Calculated properties

According to r2SCAN, SnSe:Na ([Na] = 10^19.95 cm⁻³, growth temperature 700 °C, anion share 1) has a log₁₀ of the valence-band hole concentration in cm⁻³ of 20.44, an acceptor ionization energy of 0.00104 eV and a chemical potential excess over saturation of -0.233 eV.